formula & space group & system & functional & remark & result \\
\hline
K2Zr(BO3)2 & R-3m & at 300 K & DFT (r2SCAN) & - & 50% quantile of the κ$_{L}$-weighted phonon frequency distribution for a 100 nm grain size 88 cm⁻¹; 90% quantile of the κ$_{L}$-weighted phonon frequency distribution for a 100 nm grain size 242 cm⁻¹ \\
Mn$_{4}$NbZr & #12 & - & DFT (r2SCAN) & - & V/N 15.6 Å³ per atom \\
In2Ga2S3Se & R3m & - & r²SCAN+D3(BJ) & - & electron band mass 0.18 m_e \\
CaP$_{5}$Zr$_{4}$ & #166 & - & r²SCAN, from the optical spectrum & - & plasma frequency of the conduction electrons 3.65 eV \\
NiPPr & #194 & - & DFT (r2SCAN) & - & average QTAIM atomic volume of Pr 19.5 Å³; average QTAIM atomic volume of Ni 15.4 Å³; average QTAIM atomic volume of P 21.1 Å³ \\
Ni$_{3}$P$_{4}$PdY$_{2}$ & #115 & - & hybrid DFT (HSE06) & - & calculated band gap 0.00 eV \\
Co$_{14}$FeGe & #123 & (101) surface plane & DFT (r2SCAN) & - & E$_{surf}$ 2.16 J/m² \\
Sr5Si3 & I4/mcm & - & DFT (r2SCAN) & - & R at λ = 450 nm 48 %; R at λ = 550 nm 45 %; R at λ = 633 nm 41 %; R at λ = 650 nm 40 % \\
Li3PaSe4 & P2/c & - & DFT (r2SCAN) & - & calculated E$_{g}$^dir (with SOC) 1.43 eV \\
AgCu$_{5}$P & #123 & -1.2% biaxial strain in the (100) plane & DFT (PBEsol) & - & V/N 12.9 Å³ per atom \\
Ruddlesden-Popper strontium orthostannate & #139 & nitrogen replacing oxygen, site 4c at 0 0.5 0 & hybrid DFT (HSE06) & - & (3+/2+) CTL above the VBM 0.80 eV; (3+/2+) CTL below the CBM 3.71 eV; (2+/+) CTL above the VBM 1.62 eV; (2+/+) CTL below the CBM 2.89 eV; (+/0) CTL above the VBM 1.70 eV; (+/0) CTL below the CBM 2.81 eV \\
wurtzite InP & P63mc & +0.75% uniaxial strain along [1-100] & GFN1-xTB (tight binding) & - & lowest zone-center optical phonon frequency (negative if imaginary) 46.40 cm⁻¹ \\
La$_{2}$OTe$_{2}$ & #72 & conduction electrons & r²SCAN with spin–orbit coupling & The undoped crystal's own electrons and holes change the coefficient by 10 μV/K or more up to 10¹⁸ per cm³ at 600 K and up to 10¹⁹ at 900 K, and the second set's often at heavier doping and lower temperature too. Those values hang on the gap, and on giving electrons and holes the same relaxation time. r2SCAN usually makes a gap too narrow. HSE06 gives these bands a gap of 0.59 eV & absolute Seebeck coefficient S(T = 900 K) at doping level N = 1e+18 cm⁻³ -95 μV K⁻¹; absolute Seebeck coefficient S(T = 900 K) at doping level N = 1e+19 cm⁻³ -252 μV K⁻¹; absolute Seebeck coefficient S(T = 900 K) at doping level N = 1e+20 cm⁻³ -151 μV K⁻¹ \\
MgSSe$_{7}$Zn$_{7}$ & #156 & - & PET-MAD-S 1.6 (machine-learned potential) & - & Voigt–Reuss–Hill shear modulus 27.05 GPa; E$_{Hill}$ 70.55 GPa; elastic constant C$_{11}$ 98.62 GPa; elastic constant C$_{12}$ 43.31 GPa; elastic constant C$_{13}$ 35.11 GPa; elastic constant C$_{33}$ 116.6 GPa \\
ZrMoSe3Te & P3m1 & +1% biaxial strain in the (0001) plane & GW (G0W0@PBE) & - & electronic density of states near the Fermi level (within about 0.2 eV) 0.297 states/eV per atom \\
Ba$_{4}$O$_{12}$Ru$_{3}$Yb & #8 & - & DFT (r2SCAN) & - & size of the spin moment per ytterbium atom with spin-orbit interaction included 0.79 μB \\
Ca$_{6}$Mg$_{2}$O & #225 & - & phonons alone in r²SCAN, at 300 K & - & conduction-electron mean free path at room temperature calculated with r2SCAN plus any correction for spin-orbit interaction 6.0 nm; intrinsic (phonon-limited) resistivity ρ at room temperature 34.81 μΩ-cm \\
Ta2Mo3IrAl2 & P4mm & - & MACE-MPA-0 (machine-learned potential) & - & V/N 15.6 Å³ per atom \\
BeAlB & F-43m & electrons & HSE06 with spin–orbit coupling & - & absolute Seebeck coefficient S(T = 900 K) at doping level N = 1e+18 cm⁻³ 5 μV K⁻¹; absolute Seebeck coefficient S(T = 900 K) at doping level N = 1e+19 cm⁻³ -45 μV K⁻¹; absolute Seebeck coefficient S(T = 900 K) at doping level N = 1e+20 cm⁻³ -170 μV K⁻¹; absolute Seebeck coefficient S(T = 900 K) at doping level N = 1e+21 cm⁻³ -68 μV K⁻¹ \\
GaOSr$_{3}$ & #221 & - & r²SCAN+rVV10 & - & V/N 26.5 Å³ per atom \\
HfNi4Si2 & P42/mnm & - & DFT (r2SCAN) & - & Fermi-level density of states 0.63 per eV per atom \\
Ca$_{4}$O$_{10}$Sn$_{3}$ & #139 & - & DFT (PBEsol) & - & formation energy per atom -2.30 eV atom⁻¹ \\
CdF$_{6}$GaRb & #74 & - & DFT (r2SCAN) & - & electron occupation of the 4p subshell per rubidium atom 6.0; barycentre of the filled part of the Rb 4p band referenced to the valence band edge E$_{v}$ -7.03 eV; electron occupation of the 4d subshell per cadmium atom 10; barycentre of the filled part of the Cd 4d band referenced to the valence band edge E$_{v}$ -4.84 eV; electron occupation of the 4s subshell per gallium atom 0.4; barycentre of the filled part of the Ga 4s band referenced to the valence band edge E$_{v}$ -5.52 eV \\
Pd$_{4}$ScTi & #63 & - & DFT (r2SCAN) & - & ε$_{2}$^inter(0.5 eV) 46; ε$_{2}$^inter(0.75 eV) 44; ε$_{2}$^inter(1 eV) 34; ε$_{2}$^inter(1.25 eV) 26; ε$_{2}$^inter(1.5 eV) 23; ε$_{2}$^inter(2 eV) 23 \\
Ba$_{3}$Ir$_{4}$Zn$_{2}$ & #12 & - & DFT (r2SCAN) & - & calculated E$_{g}$^SOC 0.00 eV \\
Ag2ZnSnS4 & I-4 & - & DFT (r2SCAN) & - & net spin moment 0.00 μB/atom \\
Ba2CuZn & P63/mmc & - & r²SCAN+rVV10 & - & V/N 36.3 Å³ per atom \\
AgGe$_{2}$PdSr & #119 & (101) surface plane, a half-occupied layer of Sr termination above Pd and, on the other side, a half-occupied layer of Sr termination above Ag & DFT (r2SCAN) & - & avg. surface energy γ$_{s}$ 0.94 J/m²; average of the principal surface stresses (mean of both faces, tension positive) 0.8 N/m \\
YH$_{2}$ (111) (Fm$\bar{3}$m) grown on HfO$_{2}$ (101) (P4$_{2}$/nmc) & - & - & r²SCAN+rVV10 & this method failed a lab check: work of separation & work of separation 2.05 J/m² \\
Cr$_{2}$KO$_{8}$Sn & #1 & - & r²SCAN+U shifted to the HSE06 gap & - & index of refraction at 589 nm for light polarized 21° from the c-axis 1.50; refractive index at 589 nm for light polarized at 52° to a 2.02; refractive index n at 29° from [010] (λ = 589 nm) 3.02 \\
CoFeHfTi & #216 & - & DFT (r2SCAN) & - & net spin moment 0.27 μB/atom \\
C$_{18}$H$_{12}$CuIN$_{6}$S$_{2}$ & #2 & - & r²SCAN+rVV10 & - & n-type DOS effective mass 8.1 m_e; effective conduction band density of states (300 K) 5.8e+20 cm^-3; splitting between the lowest and second-lowest conduction bands 0.13 eV; hole density-of-states effective mass 17 m_e; effective density of states in the valence band at room temperature 1.7e+21 cm^-3; splitting of the top two valence bands 0.04 eV \\